AuInS (gold indium sulfide) [P2$_1$/c, No. 14], $\mathrm{F_{S}}$, under the most favorable growth conditions for the defect by r²SCAN with HSE06 band edges => defect formation energy at the valence band maximum (q = +1) 0.11 eV, defect formation energy at the valence band maximum (q = 0) 1.48 eV, defect formation energy at the valence band maximum (q = -1) 2.89 eV
Ag₂CeK₂S₄ [C2/m, monoclinic] by AMSET (on HSE06's bands) => electron mobility (μ$_e$) in the PD 0.9 cm²/Vs, photodiode hole mobility μ$_h$ 7.4 cm²/Vs
HfNbC (hafnium niobium carbide) [Pmn2$_1$, No. 31] by r²SCAN+DMFT at 600 K with a fixed double counting => magnetic-ion contribution to the states at the poorer edge of the DMFT gap (0 if there is no gap or a wide band sets it) 0.00 %
La$_2$CuPtO$_6$ (lanthanum copper platinum oxide) [C2/m, No. 12] by r²SCAN+U => T$_{CW}$ -4.7 K